Computed values

Compound; Space group; Theory; Remark; Result
In2PSb; P-4m2; DFT-PBE; -; "cell volume 124.9 Å³; number of formula units Z 1"
SrNbNO2; I4cm, #108; TPSSh; -; "cell volume (Z = 4) 267.3 Å³; volume per atom 13.36 Å³"
Ba2TiTaO6; P4/mmm, #123; DFT-PBE; -; "cell volume 136.2 Å³; number of formula units Z 1"
Na4Sr4ZrTiO10; P4, #75; DFT-r2SCAN; -; "cell volume 287.0 Å³; number of atoms in the cell 20; volume per atom 14.35 Å³"
Mo3PtNi2; Cmmm, #65; SevenNet-0 (machine-learned potential); doubtful: it relaxed to a cell whose proportions differ from the given one's by over 8%; cell volume (12 atoms) 166.1 Å³
Cu5Ga; Cmmm, #65; r2SCAN+D3(BJ)-ATM; -; cell volume (12 atoms) 141.5 Å³
Rb2AlBS4; Fddd, #70; r2SCAN+rVV10; -; "cell volume 1642 Å³; number of formula units Z 8"
TaV2Pd2; Fmmm, #69; PET-MAD-S 1.6 (machine-learned potential); -; "cell volume (Z = 4) 298.1 Å³; volume per atom 14.91 Å³"
Ca6BiSiN2; Fm-3m, #225; DFT-r2SCAN; -; "cell volume 902.8 Å³; number of formula units Z 4"
TaNiGa; F-43m; DFT-r2SCAN; -; "cell volume 185.1 Å³; number of atoms in the cell 12"
AlZr3N5; C2/m, #12; DFT-r2SCAN; -; cell volume (36 atoms) 460.4 Å³
MgBeZn2Te4; R3m; DFT-PBEsol; -; "cell volume (hexagonal axes) 664.2 Å³; number of atoms in the cell 24"
Sr2CuPaO6; P2_1/c, #14; DFT-r2SCAN; -; cell volume (20 atoms) 290.6 Å³
K2BaAcF8; I-4m2, #119; DFT-r2SCAN; -; "cell volume (Z = 2) 457.4 Å³; volume per atom 19.06 Å³"
CsB2NbO6; R-3m; r2SCAN+D3(BJ)-ATM; -; "cell volume (hexagonal axes) 422.5 Å³; number of formula units Z 3"
lithium nitrate; R-3c, #167; CHGNet 0.3.0 (machine-learned potential); -; "cell volume (hexagonal axes, 30 atoms) 305.8 Å³; volume per atom 10.19 Å³"
bismuth monophosphide; P-6m2, #187; DFT-r2SCAN; -; cell volume (Z = 1) 49.74 Å³
RuGe; P6/mmm; r2SCAN-L; -; "cell volume (6 atoms) 101.3 Å³; volume per atom 16.89 Å³"
Co2Cu2Al; I4/mmm, #139; PET-OMat-S (machine-learned potential); -; cell volume (10 atoms) 115.5 Å³
LiZrPdTl; F-43m, #216; r2SCAN+rVV10; -; "cell volume (16 atoms) 277.0 Å³; volume per atom 17.31 Å³"
V6PtNi; Pm-3, #200; PET-OMat-S (machine-learned potential); -; "cell volume 106.9 Å³; number of atoms in the cell 8; volume per atom 13.36 Å³"
MgCoSn2H6; Amm2, #38; DFT-PBE; -; "cell volume 234.2 Å³; number of formula units Z 2"
Mn(dca)2; P4_2/mnm, #136; DFT-PBEsol; not the ground state; cell volume (22 atoms) 356.7 Å³
PdZn2Al; P6_3/mmc, #194; DFT-r2SCAN; -; "cell volume 122.2 Å³; number of atoms in the cell 8"